formula & space group & case & functional & remark & result \\
\hline
orthorhombic CrAsS$_3$ & Pnma & - & r2SCAN+rVV10 & - & avg. spin mag. moment per Cr (own + induced) 3 μB \\
TiTaMnFe & P4mm & - & r2SCAN meta-GGA & - & reflectance at 450 nm 60 %; reflectance at 550 nm 58 %; reflectance at 633 nm 56 %; reflectance at 650 nm 56 % \\
Sr2NiCuP2 & P-6m2 & (11-20) surface, 9.9 Å film & GGA-PBEsol & - & work function 3.39 eV \\
orthorhombic Ba$_3$LaTe$_4$ & Cmmm & - & r2SCAN+rVV10 & - & ω$_p$ 2.74 eV; v$_F$,rms 6.05 ×10⁵ m/s; electrical resistivity times electron MFP 40.0 ×10⁻¹⁶ Ω m²; smallest principal plasma frequency 2.60 eV; maximum Drude plasma frequency 2.83 eV; figure of merit ρλ along the optimal transport axis 37.8 ×10⁻¹⁶ Ω m² \\
orthorhombic ZrTe$_5$ (zirconium pentatelluride) & Cmcm & - & r2SCAN+rVV10 & - & C$_{44}$ 1.6 GPa; C$_{55}$ 34.5 GPa; C$_{66}$ 6.3 GPa \\
orthorhombic SrNiAuZn$_2$ & Cmcm & - & DFT-LDA & - & cell volume per atom 18.1 A^3/atom \\
MgRh3O6 & P2/m & - & r2SCAN meta-GGA & - & average partial charge on magnesium by Bader partitioning 1.77 e; average partial charge on rhodium by Bader partitioning 1.45 e; average partial charge on oxygen by Bader partitioning -1.02 e \\
insoluble anhydrite (calcium sulfate) & - & - & r2SCAN meta-GGA & - & hole eff. mass (a direction) 2.0 m_e; m$_h$* (∥ b) 4.4 m_e; hole effective mass along c 13 m_e \\
tetragonal Sc$_2$AgSi$_2$ & P4/mbm & - & r2SCAN meta-GGA & - & DOS at E$_F$ 0.51 per eV per atom \\
monoclinic C$_{12}$H$_{24}$HgI$_2$O$_6$ & C2/m & - & r2SCAN+rVV10 & - & nearest-neighbour H–C distance 1.10 Å; nearest-neighbour C–O distance 1.41 Å; nearest-neighbour Hg–I distance 2.65 Å \\
rhombohedral CaTiCl$_6$ & R$\bar{3}$ & - & r2SCAN+rVV10 & - & incompressibility 27 GPa \\
(SiO$_2$)$_{0.701}$(B$_2$O$_3$)$_{0.201}$(P$_2$O$_5$)$_{0.097}$ glass & - & - & r2SCAN+rVV10 & a learned potential made the glass & density ρ 2.22 g/cm³ \\
orthorhombic Y$_6$Rh$_5$Ir & Cmmm & - & r2SCAN meta-GGA & - & wavelength at the reflectance minimum 480 nm; reflectance at the local minimum of the reflection spectrum 31 % \\
Sc2FeSnC & P4/mmm & - & r2SCAN meta-GGA & - & interband imaginary permittivity ε″ at 0.5 eV 46; interband imaginary permittivity ε″ at 0.75 eV 35; interband imaginary permittivity ε″ at 1 eV 22; interband imaginary permittivity ε″ at 1.25 eV 21; interband imaginary permittivity ε″ at 1.5 eV 19; interband imaginary permittivity ε″ at 2 eV 14 \\
amorphous Si51Mg49 oxide & - & - & r2SCAN+rVV10 & a learned potential made the glass & constant-volume specific heat (harmonic approximation, 100 K) 0.274 J/(g K); constant-volume specific heat (harmonic approximation, 150 K) 0.451 J/(g K); constant-volume specific heat (harmonic approximation, 200 K) 0.596 J/(g K); constant-volume specific heat (harmonic approximation, 250 K) 0.712 J/(g K); constant-volume specific heat (harmonic approximation, 300 K) 0.805 J/(g K); constant-volume specific heat (harmonic approximation, 400 K) 0.937 J/(g K) \\
ScMg3Zn8 & P3m1 & - & r2SCAN meta-GGA & - & absorption cross section per unit volume of a small sphere in water from 400 to 700 nm 10 μm²/μm³; absorption cross section per unit volume of a small sphere in water from 700 to 1350 nm 3.2 μm²/μm³ \\
HfTeSe4 & C2/m & - & SevenNet-l3i5+D3(BJ) (machine-learned potential) & - & cell volume per atom 25.6 A^3/atom \\
VRu3Ga2 & P4/mmm & - & r2SCAN meta-GGA & - & Ga NQCC (absolute value) 3.46 MHz; frequency of the uppermost Ga NQR line 1.73 MHz \\
cubic Cu$_3$SbS$_4$ & P$\bar{4}$3m & chemically ordered, P$\bar{4}$2m & GGA-PBEsol & doubtful: a label or description may not fit the structure that was computed & density of states N(E) averaged over approximately E$_F$ ± 0.4 eV 0.354 states/eV per atom; total energy with respect to the P$\bar{4}$3m-ordered phase -0.011 meV per atom \\
rhombohedral C$_5$P$_4$ & R3c & P = 0.5 GPa & rVV10 & - & calculated minimum direct band gap 2.358 eV \\
orthorhombic Mg$_3$Rh$_3$Ga & Cmmm & - & r2SCAN meta-GGA & - & incompressibility 106 GPa \\
CSe2 & Pnma & at 8 GPa & DFT-LDA & - & calculated E$_{gap}$ 0.74 eV \\
Sb$_2$Te(0001) [P$\bar{3}$m1] on Bi$_2$Te$_3$(0001) [R$\bar{3}$m] & - & - & r2SCAN+rVV10 & - & shortest interatomic distance across the interface 3.57 Å \\
monoclinic SnSbSe$_2$ & P2$_1$/m & - & r2SCAN+rVV10 & - & elastic shear modulus 14.4 GPa; Young's modulus 36.8 GPa; transverse contraction ratio 0.28; density ρ 5.88 g/cm³; bulk modulus 27.4 GPa; universal anisotropic index 0.63 \\
hexagonal TiTe (titanium monotelluride) & P$\bar{6}$m2 & - & r2SCAN-L & - & reflectance at 589 nm 43.33 %; refractive index n (λ = 589 nm) 3.558; extinction coefficient k at 589 nm 2.083; refractive index n (λ = 193 nm) 1.613; extinction coefficient k at 193 nm 1.825 \\
rhombohedral ordered Ge$_{0.5}$Si$_{0.5}$C & R3m & - & r2SCAN meta-GGA & - & minimum optical phonon frequency ω$_{min}$ at the Γ point (imaginary modes negative) 172.3 1/cm; isotropic average of the lattice thermal conductivity tensor at 300 K 188.2 W/m-K; c-axis lattice thermal conductivity at 300 K 138.7 W/m-K; directionally averaged lattice thermal conductivity at 300 K without isotope scattering 247.0 W/m-K \\
monoclinic Sr$_3$Pd$_4$Zn$_2$ & C2/m & - & r2SCAN meta-GGA & - & absorption cross section per unit volume of a small sphere in water from 400 to 700 nm 25 μm²/μm³; absorption cross section per unit volume of a small sphere in water from 700 to 1350 nm 7.8 μm²/μm³ \\
orthorhombic CeUPo$_4$ & Imm2 & - & r2SCAN+rVV10 & - & Ce spin moment magnitude (with SOC) 1.04 μB; U spin moment magnitude (with SOC) 2.42 μB \\
tetragonal LaSnO & P4/nmm & - & r2SCAN meta-GGA & - & interband imaginary permittivity ε″ at 3 eV 9.8; interband imaginary permittivity ε″ at 5 eV 4.6 \\
tetragonal ordered CuIn$_{0.5}$Ga$_{0.5}$Te$_2$ & I$\bar{4}$ & - & r2SCAN+rVV10 shifted to the HSE06 gap & - & n$_∞$ 3.19; optical dielectric constant 10.2; refractive index n (λ = 589 nm) 4.12; long-wavelength Δn 0.047; birefringence at a wavelength of 589 nm 0.009; direct absorption onset at α = 1 μm⁻¹ 1.25 eV \\
orthorhombic Mg$_5$In$_3$ & Fmmm & - & r2SCAN meta-GGA & - & mean Bader basin volume V$_{Bader}$ of Mg 9.5 Å^3; mean Bader basin volume V$_{Bader}$ of In 44.3 Å^3 \\
orthorhombic SiTe$_2$ (silicon ditelluride) & Ibam & (1 0 0)-oriented surface, top layer Te, then Si & r2SCAN+rVV10 & - & mean in-plane tensile surface stress -0.1 N/m \\